DFT results

lithium copper oxide LiCu₃O₄ (C2/m) | a study of an altermagnet's splitting in HSE06 (with r²SCAN+U's k-mesh correction) (remark: from a coarse k-mesh) | average altermagnetic splitting ⟨ΔE⟩ from HSE06: 0.083 eV
BaRhZn2 (Cmcm) | DFT-r2SCAN | unscreened Drude plasma energy: 4.06 eV | minimum principal-axis bare plasma energy ħω_p,min: 2.60 eV | first (lowest) plasmon energy: 9.93 eV | plasmonic quality factor −ε_1/ε_2 at 633 nm: 0.26 | solar energy absorption of an opaque layer: 42 % | light transmittance τ_v of a 10 nm layer: 33 %
amorphous Si77Ti23 oxide | r²SCAN+rVV10 (remark: a learned potential made the glass; this method failed its lab check; its conductivities tend to be low) | thermal conductivity at 600 K from Allen-Feldman theory: 1.04 W m⁻¹ K⁻¹
ReO3-type scandium trifluoride, -1% [110] uniaxial strain | MACE-MPA-0 (machine-learned potential) | strain energy E_s: 0.361 meV per atom | uniaxial tensile stress (negative in compression): -0.676 GPa
magnesium tin oxide Mg₆SnO₈ (Fm3̄m), V_{Mg} | DFT-HSE06 (remark: The perfect crystal gains by a distortion that a defect or a carrier set off in another calculation, so it is probably unstable at 0 K, and these numbers are for the undistorted form) | trap depth E_c − E_t (+2/+1): 5.38 eV | trap level E_t − E_v (+1/-1): 0.81 eV | trap depth E_c − E_t (+1/-1): 4.76 eV | trap level E_t − E_v (-1/-2): 1.19 eV | trap depth E_c − E_t (-1/-2): 4.38 eV
BAs (110) contacted by Eu | r²SCAN with HSE06 band edges (remark: this method failed a lab check: a barrier's change between two contacts on one III–V crystal; this method failed a lab check: a barrier's change between two nitrides or other such compounds on Si or Ge) | n-type Schottky barrier height: 1.38 eV | p-type Schottky barrier height: 0.379 eV
C₁₅H₁₅Hf (P6₃/m) | r²SCAN+rVV10 | magnetization: 0.043 T
Ta-Ga compound TaGa₃ (I4/mmm) | DFT-r2SCAN | density ρ: 10.41 g/cm³ | energy relative to competing phases: 5 meV per atom | cohesive energy E_c: 4.32 eV per atom | total DOS at the Fermi energy: 0.16 per eV per atom
Th₄Si₃S (I4/mmm) | DFT-r2SCAN | plasma frequency: 3.34 eV | root-mean-square Fermi velocity: 5.36 ×10⁵ m/s | ρ_0λ product: 24.2 ×10⁻¹⁶ Ω m² | lowest free-carrier plasma energy: 2.93 eV | Drude plasma energy (maximum over directions): 3.53 eV | product of resistivity and electron mean free path along the most favourable axis: 21.7 ×10⁻¹⁶ Ω m²
strontium rhodium oxide Sr₄RhO₆ (R3̄c) | DFT-r2SCAN | total magnetic moment per atom: 0.09 μB/atom
TbAsSe (Pnma) | DFT-r2SCAN | elastic constant C11: 142 GPa | elastic constant C12: 41.3 GPa | elastic constant C13: 43.2 GPa | elastic constant C22: 162 GPa | elastic constant C23: 52.8 GPa | elastic constant C33: 148 GPa
lutetium bismuth oxide LuBi₃O₆ (R3̄) | DFT-r2SCAN | ⟨q_Bader⟩(Lu): 2.20 e | ⟨q_Bader⟩(Bi): 1.89 e | ⟨q_Bader⟩(O): -1.31 e
RbY(SO₄)₂ (P3̄) | DFT-r2SCAN | volume: 16.5 Å3/atom
cesium potassium mercury fluoride Cs₄KHg₃F₁₂ (Im3̄m) | DFT-r2SCAN | electron occupation of the 2p subshell per fluorine atom: 5.7 | centre of gravity of the occupied F 2p states with respect to the Fermi energy: -2.56 eV
samarium nickel germanide SmNi₂Ge₂ (I4/mmm), (103) surface, nonmagnetic calculation | DFT-r2SCAN | electron work function: 4.12 eV
Ti2Fe2Zn (Immm) | DFT-r2SCAN | optical absorption per unit volume of a small spherical particle in water between 400 and 700 nm: 12 μm²/μm³ | optical absorption per unit volume of a small spherical particle in water between 700 and 1350 nm: 5.2 μm²/μm³
calcium titanium tin oxide Ca₂Ti₂SnO₈ (C2/m) | rigid-ion Morse (force field) | volume: 13.1 Å3/atom
melt-quenched amorphous In₀.₆₄Si₀.₂Zn₀.₁₆Ox | DFT-r2SCAN (remark: a learned potential made the glass) | dielectric constant κ (static): 13.721
cubic perovskite AgMgF3 (Pm-3m) | DFT-r2SCAN | ΔE_f: -2.76 eV per atom
melt-quenched amorphous Ge–As–Se (41 at.% Ge, 21 at.% As and 38 at.% Se) | DFT-r2SCAN (remark: a learned potential made the glass) | dielectric constant κ (static): 17.732
Ru-Rh-Pt compound Ru₄Rh₄Pt (I4/mmm) | DFT-r2SCAN | electron occupation of the 4d subshell per ruthenium atom: 7.1 | centre of gravity of the occupied Ru 4d states with respect to the Fermi energy: -3.27 eV | electron occupation of the 4d subshell per rhodium atom: 8.2 | centre of gravity of the occupied Rh 4d states with respect to the Fermi energy: -3.11 eV | electron occupation of the 5d subshell per platinum atom: 8.8 | centre of gravity of the occupied Pt 5d states with respect to the Fermi energy: -3.93 eV
KMnCl₂F (P4/mmm) | DFT-HSE06 | theoretical E_gap: 5.47 eV
Ca₅Sb₂As₂ (Cmce), (100) surface, terminated by As over 2 Ca, from the bulk band edges | r²SCAN+rVV10 | CBM depth below vacuum: 4.07 eV
copper magnesium cobalt oxide CuMg₆CoO₈ (P4/mmm) | r²SCAN+U | Cu 3d contribution to N(E_F) in states per eV per Cu atom: 0.58 | Co 3d contribution to N(E_F) in states per eV per Co atom: 0.015 | O 2p contribution to N(E_F) in states per eV per O atom: 0.043